Calculations on ZrTe₂Se [P2₁/m, No. 11] with r²SCAN+D4 yield a magnetic moment of 0.00 μB per formula unit.
Calculations on MnFe₆Ge [P4/mmm, No. 123] with r2SCAN (remark: another spin order may be lower) yield a magnetic moment of 17.06 μB per formula unit.